Calculated properties

1. Mg3Zn3S4Te2 (space group P3m1): BEEF-vdW unit cell volume 302.1 Å³, number of formula units Z 1
2. Cr3RuAs4 (space group P2/m): MACE-MPA-0 (machine-learned potential) cell volume 130.9 Å³, number of atoms in the cell 8
3. KBaInSb2 (space group Ima2): HSE06 cell volume V 780.0 Å³, number of atoms in the cell 20, volume per atom 39.00 Å³
4. LaNi2In (space group Pmma): r²SCAN cell volume (Z = 2) 154.7 Å³
5. BiSc2F9 (bismuth scandium fluoride) (space group Cmmm): PW91 unit cell volume (24 atoms) 455.3 Å³, volume per atom 18.97 Å³
6. ScCo3B2 (scandium cobalt boride) (space group P6/mmm): HSE06 unit cell volume 59.49 Å³, number of atoms in the cell 6, volume per atom 9.916 Å³
7. CePu2O4 (space group Fd-3m): r2SCAN+U cell volume V (56 atoms) 996.8 Å³
8. PtIrGeSi (space group Pmn2_1): PBE volume of the conventional unit cell 124.8 Å³, number of formula units Z 2